Simulation summary

Formula, Symmetry, Case, Functional, Remark, Result
orthorhombic TlBa2Ca3Cu4O11, #25, -, r2SCAN, -, states at the Fermi level 0.14 per eV per atom
rhombohedral Ca2YSbO6, #148, -, r2SCAN, -, distance to the next valence band 0.13 eV
hexagonal Ba3Mn2O3S4, #173, -, r2SCAN, -, volume 22.1 Å³/atom
Ti4MnGaAl2, Pmmm, "double counting: fixed, bands: r2scan, kelvin: 600", "r2SCAN+DMFT at 600 K with a fixed double counting, paramagnetic", -, "paramagnet's gap by DMFT 0.0 eV; mass enhancement by DMFT 1.48; electronic heat capacity coefficient γ by DMFT, per formula unit 38.6 mJ/(mol K²); paramagnet's largest lasting local moment along one axis by DMFT 0.95 μB; largest instantaneous local moment along one axis by DMFT 2.10 μB"
hexagonal Sc6IrTe2 (11-20) surface, #189, "top layer 2 Sc, then IrTe2", r2SCAN, -, work function 2.95 eV
monoclinic Ti3CN (131) surface, #12, -, r2SCAN, -, surface energy 1.99 J/m2
rhombohedral AgAs6, #148, -, r2SCAN, -, formation energy 0.12 eV/atom
rutile RhO2, -, -, r2SCAN, "may be too low, without LO-TO splitting", highest phonon frequency 734 cm-1